Calculated properties

Within DFT (r2SCAN), Zr2V3W in R-3m is found to have a saturation magnetisation μ_0M_s of 0.041 T and a spin polarization ratio at the Fermi level of -1 %.

Within DFT (r2SCAN), K3MnCr2S6 in C2/m, monoclinic is found to have a saturation magnetisation μ_0M_s of 0.47 T.

LiMn2(P2O7)2 in P1, triclinic was studied in r²SCAN+U, where its saturation magnetisation μ_0M_s equals 0.33 T.

Within DFT (r2SCAN), CeCuAs2 in P4/nmm is found to have a saturation magnetisation μ_0M_s of 0.11 T and a spin polarization ratio at the Fermi level of 78 %.

FeNi8 in I4/mmm, tetragonal was studied in DFT (r2SCAN), where its saturation magnetisation μ_0M_s equals 1.05 T and its spin polarization ratio at the Fermi level equals -58 %.

Ni12Zn3Ga in P4/mmm, tetragonal was studied in DFT (r2SCAN), where its saturation magnetisation μ_0M_s equals 0.35 T and its spin polarization ratio at the Fermi level equals -60 %.

Within DFT (r2SCAN), FeCoPt2 in I4/mmm, tetragonal is found to have a saturation magnetisation μ_0M_s of 1.28 T and a spin polarization ratio at the Fermi level of -34 %.

Pu2O2Te in I4/mmm, tetragonal was studied in DFT (r2SCAN), where its saturation magnetisation μ_0M_s equals 1.15 T and its spin polarization ratio at the Fermi level equals 100 %.

SrV3O9 in C2221, orthorhombic was studied in DFT (r2SCAN), where its saturation magnetisation μ_0M_s equals 0.053 T.

cubic NpP2O7 was studied in DFT (r2SCAN), where its saturation magnetisation μ_0M_s equals 0.20 T.

Ni9CuSb2 in P4/mmm, tetragonal was studied in DFT (r2SCAN), where its saturation magnetisation μ_0M_s equals 0.12 T and its spin polarization ratio at the Fermi level equals -50 %.

Sc4Co2CuGa in R-3m, rhombohedral was studied in DFT (r2SCAN), where its saturation magnetisation μ_0M_s equals 0.12 T and its spin polarization ratio at the Fermi level equals -1 %.

MnRhSn in P63/mmc, hexagonal was studied in DFT (r2SCAN), where its saturation magnetisation μ_0M_s equals 0.96 T and its spin polarization ratio at the Fermi level equals 4 %.

Within DFT (r2SCAN), Zr2Co12P7 in P-6, hexagonal is found to have a saturation magnetisation μ_0M_s of 0.36 T and a spin polarization ratio at the Fermi level of 31 %.

Within DFT (r2SCAN), Sc12Fe6In in Im-3, cubic is found to have a saturation magnetisation μ_0M_s of 0.25 T and a spin polarization ratio at the Fermi level of -21 %.

Co2TiGa in P4/mmm, tetragonal was studied in DFT (r2SCAN), where its saturation magnetisation μ_0M_s equals 0.24 T and its spin polarization ratio at the Fermi level equals 96 %. Measurements on Co2TiGa (L2_1, Fm-3m) find a saturation moment per atom of 0.205 μB.

Within DFT (r2SCAN), Sc2Co5Zn5 in Pmmm, orthorhombic is found to have a saturation magnetisation μ_0M_s of 0.45 T and a spin polarization ratio at the Fermi level of -18 %.

Li6V2OF11 in P1, triclinic was studied in r²SCAN+U, where its saturation magnetisation μ_0M_s equals 0.18 T.

Within DFT (r2SCAN), La2CoPt3As4 in P-4m2, tetragonal is found to have a saturation magnetisation μ_0M_s of 0.091 T and a spin polarization ratio at the Fermi level of 22 %.

Li4Cu3O6 in Cm was studied in DFT (r2SCAN), where its saturation magnetisation μ_0M_s equals 0.089 T and its spin polarization ratio at the Fermi level equals 100 %.

SrPdRuO6 in P312, trigonal was studied in DFT (r2SCAN), where its saturation magnetisation μ_0M_s equals 0.19 T and its spin polarization ratio at the Fermi level equals 100 %.

Within r²SCAN+U, K3SrNp2O9 in P3m1, trigonal is found to have a saturation magnetisation μ_0M_s of 0.047 T.

TlPa2S5 in I4/mcm, tetragonal was studied in r²SCAN+rVV10, where its saturation magnetisation μ_0M_s equals 0.061 T.

GdScCCl2 in P3m1, trigonal was studied in r²SCAN+rVV10, where its saturation magnetisation μ_0M_s equals 0.81 T.

Ca2La3Mg3 in Immm, orthorhombic was studied in DFT (r2SCAN), where its saturation magnetisation μ_0M_s equals 0.029 T and its spin polarization ratio at the Fermi level equals 2 %.

Within r²SCAN+U, V3OF7 in C2221, orthorhombic is found to have a saturation magnetisation μ_0M_s of 0.48 T.

Within DFT (r2SCAN), TlFeCrS3 in P21/m, monoclinic is found to have a saturation magnetisation μ_0M_s of 0.092 T and a spin polarization ratio at the Fermi level of -100 %.

Within DFT (r2SCAN), PuCuPO in P4/nmm is found to have a saturation magnetisation μ_0M_s of 0.82 T and a spin polarization ratio at the Fermi level of 75 %.

Fe4Rh3Ir in Pmmm, orthorhombic was studied in DFT (r2SCAN), where its saturation magnetisation μ_0M_s equals 1.91 T and its spin polarization ratio at the Fermi level equals -81 %.

Within r²SCAN+U, TlMgUBr6 in P-31c, trigonal is found to have a saturation magnetisation μ_0M_s of 0.11 T.

Sr2MnRh3Ge4 in P-4m2 was studied in DFT (r2SCAN), where its saturation magnetisation μ_0M_s equals 0.19 T and its spin polarization ratio at the Fermi level equals 10 %.

Within r²SCAN+rVV10, Ti3Te4 in C2/m, monoclinic is found to have a saturation magnetisation μ_0M_s of 0.022 T and a spin polarization ratio at the Fermi level of -25 %.